First-principles data

r2SCAN+D3(BJ) predicts that Si$_{2}$H$_{4}$O$_{2}$SSe [Pc] (pressure: 3 GPa) has a volume of 12.3 Å³/atom.

r2SCAN predicts that VMn2Ru3 [P4/mmm] has a volume of 13.5 Å³/atom.

r2SCAN+rVV10 predicts that Si$_{3}$Ge$_{2}$Sn [I$\bar{4}$m2] (under uniaxial strain of -3.6% in the [001] direction) has a volume of 22.6 Å³/atom.

r2SCAN+U predicts that Na$_{10}$Cu$_{5}$Ti$_{4}$GeO$_{20}$ [C2/m] has a volume of 10.6 Å³/atom.

r2SCAN predicts that KInCr2O8 [C2/m] has a volume of 16.1 Å³/atom.

r2SCAN gives Ag2B [P63/mmc] a volume of 14.2 Å³/atom.

r2SCAN predicts that Ba2C2Br [C2/c] has a volume of 28.1 Å³/atom.

r2SCAN predicts that MgNiAg$_{4}$Si$_{2}$S$_{8}$ [Amm2] has a volume of 20.8 Å³/atom.